DFT results

ordered InAs0.5Sb0.5 (space group R3m)
functional: r2SCAN meta-GGA
cell volume (hexagonal axes, 24 atoms): 763.9 Å³

Mg2HgBN3 (space group P63/mmc)
functional: GGA-PBEsol
conventional cell volume: 197.2 Å³
number of atoms in the cell: 14

1T-TaTe2 (space group P-3m1)
functional: SCAN+rVV10
unit cell volume: 80.93 Å³
number of atoms in the cell: 3

Na2SiMoO6 (space group R-3)
functional: GGA-PBEsol
unit cell volume (hexagonal axes, 30 atoms): 297.1 Å³

Mg3ZnSe4 (space group Cm)
functional: HSE06 hybrid DFT
unit cell volume: 409.2 Å³
number of formula units Z: 2
volume per atom: 25.57 Å³

RbLiGeF6 (space group P312)
functional: GGA-PBEsol
cell volume V: 140.1 Å³
number of formula units Z: 1

MnCoSb4 (space group P2/m)
functional: GGA-PBEsol
cell volume V (Z = 1): 121.2 Å³
volume per atom: 20.20 Å³

FeCoNi (space group Imm2)
functional: GGA-PBEsol
conventional cell volume (Z = 2): 64.03 Å³

A15 Nb3Sn
functional: r2SCAN+D3(BJ)-ATM
volume of the unit cell (8 atoms): 147.7 Å³

NbC (space group P6_3/mmc)
functional: GGA-PBE
unit cell volume: 52.85 Å³
number of atoms in the cell: 4
volume per atom: 13.21 Å³

C22H24S2 (space group P-1)
functional: HSE06+D3
conventional cell volume (48 atoms): 449.7 Å³

BaSn2Te3 (space group C2/c)
functional: HSE06 hybrid DFT
unit cell volume: 892.5 Å³
number of atoms in the cell: 24

SnPb3Se2Te2 (space group C2/m)
functional: GGA-PBEsol
cell volume V (16 atoms): 483.9 Å³
volume per atom: 30.25 Å³

wurtzite ZnO (space group P63mc)
functional: GGA-PBEsol
conventional cell volume: 47.19 Å³
number of formula units Z: 2
volume per atom: 11.80 Å³

TaNbRu2 (space group P4/mmm)
functional: DFT-LDA
unit cell volume: 60.97 Å³
number of formula units Z: 1

Mg2WO5 (space group Cmcm)
functional: r2SCAN meta-GGA
unit-cell volume: 383.0 Å³
number of atoms in the cell: 32
volume per atom: 11.97 Å³

SrIn2As2 (space group P63/mmc)
functional: HSE06 hybrid DFT
unit cell volume: 284.9 Å³
number of formula units Z: 2

VB2 (space group Cmmm)
functional: GGA-PBEsol
volume of the conventional unit cell (6 atoms): 45.98 Å³
volume per atom: 7.664 Å³

KFe2As2 (space group I4/mmm)
functional: PET-OMat-S (machine-learned potential)
volume of the unit cell: 199.6 Å³
number of atoms in the cell: 10
volume per atom: 19.96 Å³

HfB12 (space group Fm-3m)
functional: r2SCAN meta-GGA
unit-cell volume: 400.2 Å³
number of atoms in the cell: 52

Cu2BiMnSe4 (space group I-42m)
functional: r2SCAN meta-GGA
cell volume: 395.6 Å³
number of formula units Z: 2
volume per atom: 24.73 Å³

AcLaTl2TeSe3 (space group Pm)
functional: r2SCAN meta-GGA
cell volume: 280.1 Å³
number of atoms in the cell: 8

Nb2MnPd9 (space group P4/mmm)
functional: r2SCAN meta-GGA
unit cell volume (Z = 1): 182.2 Å³
volume per atom: 15.18 Å³

FeBiO4 (space group Cmmm)
functional: r2SCAN meta-GGA
unit cell volume (Z = 2): 145.2 Å³